First-principles data

We ran r2SCAN on orthorhombic NbAlB3 in Cmcm and found that its NN B–B separation is 1.77 angstrom, its minimum Al–B interatomic distance is 2.20 angstrom and its minimum Nb–B interatomic distance is 2.44 angstrom.

We ran r2SCAN on ZrRh in Cmcm and found that its minimum Zr–Rh interatomic distance is 2.69 angstrom.

We ran r2SCAN on Cu2PtS4 in Imma and found that its minimum Cu–S interatomic distance is 2.26 angstrom and its minimum Pt–S interatomic distance is 2.38 angstrom.

When monoclinic Hf2TiFe2Pd2As4 in Pm is calculated with r2SCAN, the minimum Fe–As interatomic distance is 2.44 angstrom, the minimum Pd–As interatomic distance is 2.49 angstrom, the minimum Ti–As interatomic distance is 2.50 angstrom, the minimum Hf–As interatomic distance is 2.71 angstrom and the minimum Hf–Fe interatomic distance is 2.71 angstrom.

When monoclinic Ba3Ag2Sn2 in C2/m is calculated with r2SCAN, the minimum Ag–Sn interatomic distance is 2.92 angstrom and the minimum Ba–Ag interatomic distance is 3.40 angstrom.

When orthorhombic La5CoAu2 in Pbam is calculated with r2SCAN, the minimum La–Co interatomic distance is 2.64 angstrom and the minimum La–Au interatomic distance is 3.09 angstrom.

When monoclinic K2Gd4Cu4S9 in C2/m is calculated with r2SCAN, the minimum Cu–S interatomic distance is 2.34 angstrom, the minimum Gd–S interatomic distance is 2.69 angstrom and the minimum K–S interatomic distance is 3.15 angstrom.

When monoclinic GdTiO3Cl in C2/m is calculated with r2SCAN, the minimum Ti–O interatomic distance is 1.84 angstrom, the minimum Gd–O interatomic distance is 2.19 angstrom and the minimum Gd–Cl interatomic distance is 2.90 angstrom.

When senarmontite (antimony(III) oxide) is calculated with r2SCAN+rVV10, the minimum Sb–O interatomic distance is 1.98 angstrom.

We ran r2SCAN on orthorhombic Hf6Co5Cu in Immm and found that its minimum Hf–Co interatomic distance is 2.74 angstrom and its minimum Hf–Cu interatomic distance is 2.76 angstrom.

When monoclinic Ba4PtI4 in C2/m is calculated with r2SCAN+rVV10, the minimum Ba–Pt interatomic distance is 2.94 angstrom and the minimum Ba–I interatomic distance is 3.50 angstrom.

When orthorhombic Fe2ZnAl in Cmmm is calculated with r2SCAN, the NN Al–Al separation is 2.58 angstrom, the NN Fe–Fe separation is 2.58 angstrom and the NN Zn–Zn separation is 2.58 angstrom.

We ran r2SCAN on monoclinic Ba2TcF8 in C2/m and found that its minimum Tc–F interatomic distance is 1.92 angstrom and its minimum Ba–F interatomic distance is 2.56 angstrom.

We ran r2SCAN+rVV10 on orthorhombic Cs3OCl in Pnma and found that its minimum Cs–O interatomic distance is 2.66 angstrom and its minimum Cs–Cl interatomic distance is 3.52 angstrom.

When orthorhombic Nb4NiC2 in Cmcm is calculated with r2SCAN, the minimum Nb–C interatomic distance is 2.17 angstrom and the minimum Nb–Ni interatomic distance is 2.50 angstrom.

When orthorhombic Zr11Ir4Zn9 in Cmmm is calculated with r2SCAN, the minimum Zr–Ir interatomic distance is 2.63 angstrom, the NN Zn–Zn separation is 2.77 angstrom, the minimum Ir–Zn interatomic distance is 2.79 angstrom and the minimum Zr–Zn interatomic distance is 2.86 angstrom.

We ran r2SCAN on NaBa2Cu3O6 in Fmmm and found that its minimum Cu–O interatomic distance is 1.84 angstrom, its minimum Na–O interatomic distance is 2.39 angstrom and its minimum Ba–O interatomic distance is 2.74 angstrom.

When rhombohedral MgScS2 in R-3m is calculated with r2SCAN, the minimum Mg–S interatomic distance is 2.58 angstrom and the minimum Sc–S interatomic distance is 2.63 angstrom.

We ran r2SCAN on cubic Cs3MnH6 in Fm-3m and found that its minimum Mn–H interatomic distance is 1.76 angstrom and its minimum Cs–H interatomic distance is 2.89 angstrom.

We ran r2SCAN+rVV10 on monoclinic Cs3Sr2PaTe6 in C2/m and found that its minimum Pa–Te interatomic distance is 3.03 angstrom, its minimum Sr–Te interatomic distance is 3.32 angstrom and its minimum Cs–Te interatomic distance is 3.75 angstrom.

When monoclinic BaBiBSe4 in C2/m is calculated with r2SCAN+rVV10, the minimum B–Se interatomic distance is 1.92 angstrom, the minimum Bi–Se interatomic distance is 2.66 angstrom and the minimum Ba–Se interatomic distance is 3.31 angstrom.

When orthorhombic Mg2BN2Cl in Pbca is calculated with r2SCAN, the minimum B–N interatomic distance is 1.33 angstrom, the minimum Mg–N interatomic distance is 2.04 angstrom and the minimum Mg–Cl interatomic distance is 2.57 angstrom.

When monoclinic Co2IrNb4Se12 in C2/m is calculated with r2SCAN+rVV10, the minimum Co–Se interatomic distance is 2.34 angstrom, the minimum Ir–Se interatomic distance is 2.43 angstrom and the minimum Nb–Se interatomic distance is 2.53 angstrom.

When rhombohedral Ga3Cm(BO3)4 in R32 is calculated with r2SCAN, the minimum B–O interatomic distance is 1.37 angstrom, the minimum Ga–O interatomic distance is 1.93 angstrom and the Cm–O nearest-neighbor distance is 2.38 angstrom.

When SrRuB in P4/nmm is calculated with r2SCAN+rVV10, the minimum Ru–B interatomic distance is 2.10 angstrom and the minimum Sr–B interatomic distance is 3.05 angstrom.

We ran r2SCAN on orthorhombic MoNiRh in Imm2 and found that its minimum Mo–Rh interatomic distance is 2.60 angstrom and its minimum Mo–Ni interatomic distance is 2.63 angstrom.

When tetragonal SrPt4B4 in I4/m is calculated with r2SCAN, the minimum Pt–B interatomic distance is 2.08 angstrom and the minimum Sr–B interatomic distance is 3.24 angstrom.

We ran r2SCAN+rVV10 on monoclinic C17H14ClN3O4 in C2/c and found that its minimum H–N interatomic distance is 1.04 angstrom, its minimum C–H interatomic distance is 1.08 angstrom, its minimum C–N interatomic distance is 1.32 angstrom, its NN C–C separation is 1.36 angstrom and its minimum O–Cl interatomic distance is 1.45 angstrom.

We ran r2SCAN+rVV10 on tetragonal ordered MgTe0.25Se0.5S0.25 in P-4m2 and found that its minimum Mg–S interatomic distance is 2.48 angstrom, its minimum Mg–Se interatomic distance is 2.57 angstrom and its minimum Mg–Te interatomic distance is 2.74 angstrom.

We ran r2SCAN+U on cubic Ba6UO8 in Fm-3m and found that its minimum U–O interatomic distance is 2.18 angstrom and its minimum Ba–O interatomic distance is 2.74 angstrom.

We ran r2SCAN on orthorhombic LaNiRh in Imma and found that its NN Ni–Ni separation is 2.55 angstrom, its minimum Ni–Rh interatomic distance is 2.64 angstrom and its minimum La–Ni interatomic distance is 3.02 angstrom.

When monoclinic rubidium hexafluorocobaltate(III) (Rb3CoF6) in C2/m is calculated with r2SCAN+U, the minimum Co–F interatomic distance is 1.91 angstrom and the minimum Rb–F interatomic distance is 2.67 angstrom.